{"compound": "amorphous Zr73La21Ti6 oxide", "method": "r²SCAN+rVV10", "remark": "a learned potential made the glass", "volumetric mass density [g/cc]": 5.53}
{"compound": "Cu₃EuPb₂Sr₂O₈", "space_group": "No. 123", "method": "r2SCAN meta-GGA", "crystal density [g/cc]": 7.63}
{"compound": "Ba9Sc2Si6O24", "space_group": "R-3", "method": "r2SCAN meta-GGA", "crystal density [g/cc]": 5.03, "formation energy with respect to competing phases [meV per atom]": -4, "cohesive energy [eV per atom]": 6.32}
{"compound": "Fe₅Si₂B", "space_group": "No. 140", "method": "r2SCAN meta-GGA", "crystal density [g/cc]": 6.85, "formation energy with respect to competing phases [meV per atom]": 45, "cohesive energy [eV per atom]": 5.08, "density of states at the Fermi level [per eV per atom]": 0.71}
{"compound": "amorphous Si₂₇.₁Sc₉.₃Ti₂.₃O₃₈.₆N₂₂.₇", "method": "a learned potential", "density (d) [g/cc]": 2.931, "number density (ρ_N) [atoms/nm³]": 79.341, "average coordination number of the cations": 4.439}
{"compound": "ScSbF6", "space_group": "Cc", "method": "r²SCAN+rVV10", "crystal density [g/cc]": 3.89, "formation energy with respect to competing phases [meV per atom]": 15, "cohesive energy [eV per atom]": 4.92}
{"compound": "PbHgS2", "space_group": "P4/mmm", "method": "r2SCAN meta-GGA", "crystal density [g/cc]": 8.250, "⟨d_NN⟩ [Å]": 2.866, "a [Å]": 4.071, "c-axis lattice parameter [Å]": 5.732, "average Hg-site bond length (6 nearest neighbors) [Å]": 2.874}
{"compound": "Ir2PbGe", "space_group": "P-6m2", "method": "r2SCAN meta-GGA", "crystal density [g/cc]": 14.80, "⟨d_NN⟩ [Å]": 2.620, "mean bond length at the Pb site for 6-fold coordination [Å]": 2.736, "mean bond length at the Ge site for 6-fold coordination [Å]": 2.581}
{"compound": "AlGa₃SeTeS₄", "space_group": "No. 8", "method": "r2SCAN meta-GGA", "crystal density [g/cc]": 3.942, "⟨d_NN⟩ [Å]": 2.342, "a [Å]": 13.00, "lattice constant b [Å]": 3.744, "c-axis lattice parameter [Å]": 10.88, "lattice parameter β (conventional cell) [deg]": 114.6}
{"compound": "amorphous germanium-selenium-sulfur (9 at.% Ge, 75 at.% Se and 16 at.% S)", "method": "r²SCAN+rVV10", "remark": "a learned potential made the glass", "volumetric mass density [g/cc]": 3.89}
{"compound": "Pd2PtTeS5", "space_group": "Cm", "method": "r²SCAN+D3(BJ)", "crystal density [g/cc]": 6.716, "⟨d_NN⟩ [Å]": 2.413, "a [Å]": 11.87, "lattice constant b [Å]": 3.611, "c-axis lattice parameter [Å]": 8.062, "lattice parameter β (conventional cell) [deg]": 95.08}
{"compound": "Cs2SnHgI6", "space_group": "R-3", "method": "DFT (PBEsol)", "crystal density [g/cc]": 5.177, "⟨d_NN⟩ [Å]": 3.194, "a [Å]": 8.514, "c-axis lattice parameter [Å]": 20.64, "average I-site bond length (2 nearest neighbors) [Å]": 3.013}
{"compound": "amorphous Si₂₉.₇Al₈.₄O₄₁.₅N₂₀.₄", "method": "r²SCAN+rVV10", "remark": "a learned potential made the glass", "mass per unit volume [g/cc]": 2.704, "elastic modulus (E) [GPa]": 129.360, "average coordination number of the cations": 4.044, "average bond length [Å]": 1.707, "ΔE_form [eV per atom]": -2.279}
{"compound": "Al₈Mn₃ZnO₁₆", "space_group": "No. 115", "method": "r²SCAN+U", "crystal density [g/cc]": 4.26, "formation energy with respect to competing phases [meV per atom]": 2}
{"compound": "amorphous Si₂₂.₅Ca₂₁.₆O₃₄.₁N₂₁.₈", "method": "r²SCAN+rVV10", "remark": "a learned potential made the glass", "mass per unit volume [g/cc]": 2.954, "elastic modulus (E) [GPa]": 108.270, "average coordination number of the cations": 5.019, "average bond length [Å]": 2.125, "ΔE_form [eV per atom]": -2.458}
{"compound": "Ta₂NiMg₂O₈", "space_group": "No. 12", "method": "r2SCAN meta-GGA", "crystal density [g/cc]": 6.73, "formation energy with respect to competing phases [meV per atom]": 82, "cohesive energy [eV per atom]": 6.31}
{"compound": "CrMnN₂", "space_group": "No. 123", "method": "r2SCAN meta-GGA", "crystal density [g/cc]": 6.19, "cohesive energy [eV per atom]": 4.80, "density of states at the Fermi level [per eV per atom]": 0.165}
{"compound": "A-type dysprosium sesquioxide", "method": "r²SCAN+rVV10", "crystal density [g/cc]": 9.31, "formation energy with respect to competing phases [meV per atom]": 27, "experiment": "Dy2O3 (bcc, Ia-3): density 8.15 g/cm³"}
{"compound": "SrP₆N₁₂H₄", "space_group": "No. 42", "method": "r²SCAN+rVV10", "crystal density [g/cc]": 3.04, "formation energy with respect to competing phases [meV per atom]": -12, "cohesive energy [eV per atom]": 4.64}
{"compound": "InY₂Ge₂", "space_group": "No. 127", "method": "r2SCAN meta-GGA", "crystal density [g/cc]": 6.38, "formation energy with respect to competing phases [meV per atom]": -1, "cohesive energy [eV per atom]": 4.49, "density of states at the Fermi level [per eV per atom]": 0.45}
{"compound": "epsilon-SnAg₃", "space_group": "No. 59", "method": "r2SCAN meta-GGA", "crystal density [g/cc]": 9.76, "formation energy with respect to competing phases [meV per atom]": 19, "cohesive energy [eV per atom]": 2.95, "density of states at the Fermi level [per eV per atom]": 0.26, "experiment": "density 9.93 g/cm³ (Cu3Ti type (oP8))"}
{"compound": "amorphous Si53Al33Mg14 oxide", "method": "r²SCAN+rVV10", "remark": "a learned potential made the glass", "mass per unit volume [g/cc]": 2.609, "elastic modulus (E) [GPa]": 90.113, "average coordination number of the cations": 4.197, "average bond length [Å]": 1.743, "ΔE_form [eV per atom]": -3.025}
{"compound": "TiGeMoO₆", "space_group": "No. 65", "method": "r²SCAN+U", "crystal density [g/cc]": 5.53, "formation energy with respect to competing phases [meV per atom]": 32}
{"compound": "SrAg8Al4", "space_group": "I4/mmm", "method": "r2SCAN meta-GGA", "crystal density [g/cc]": 7.44, "formation energy with respect to competing phases [meV per atom]": -8, "cohesive energy [eV per atom]": 3.19, "density of states at the Fermi level [per eV per atom]": 0.28}
{"compound": "GaCa₈Sr₂₃O₃₂", "space_group": "No. 123", "method": "r²SCAN0", "crystal density [g/cc]": 4.72}
{"compound": "ZnCu₂SiTe₂Se₂", "space_group": "No. 5", "method": "r2SCAN meta-GGA", "crystal density [g/cc]": 5.52, "formation energy with respect to competing phases [meV per atom]": 43}
{"compound": "Sn₃Zn₄O₁₀", "space_group": "No. 12", "method": "r2SCAN meta-GGA", "crystal density [g/cc]": 6.23, "formation energy with respect to competing phases [meV per atom]": 61, "cohesive energy [eV per atom]": 4.29}
{"compound": "amorphous silicon-tellurium (22 at.% Si and 78 at.% Te)", "method": "r²SCAN+rVV10", "remark": "a learned potential made the glass", "mass per unit volume [g/cc]": 4.830, "elastic modulus (E) [GPa]": 16.380, "average atomic coordination": 2.507, "average bond length [Å]": 2.619, "ΔE_form [eV per atom]": 0.049}
{"compound": "BiLu₂O₂", "space_group": "No. 139", "method": "r2SCAN meta-GGA", "crystal density [g/cc]": 10.26, "⟨d_NN⟩ [Å]": 2.448, "a [Å]": 3.801, "c-axis lattice parameter [Å]": 13.24, "mean bond length at the Lu site for 4-fold coordination [Å]": 2.186, "experiment": "a = 3.806, c = 13.023 Å (ThCr2Si2 type, polycrystal, oxygen-deficient, nominal Lu2O0.7Bi2.0, powder XRD Rietveld)"}
{"compound": "WV₃Hf₂", "space_group": "No. 166", "method": "r2SCAN meta-GGA", "crystal density [g/cc]": 11.5}
{"compound": "cobalt-scandium-boron glass (81 at.% Co, 12 at.% Sc and 7 at.% B)", "method": "r2SCAN meta-GGA", "remark": "a learned potential made the glass", "mass per unit volume [g/cc]": 7.590, "ΔE_form [eV per atom]": -0.007}
{"compound": "Al₄CuCo", "space_group": "No. 166", "method": "r2SCAN meta-GGA", "crystal density [g/cc]": 4.167, "⟨d_NN⟩ [Å]": 2.419, "a [Å]": 4.018, "c-axis lattice parameter [Å]": 19.70, "average Co-site bond length (8 nearest neighbors) [Å]": 2.421}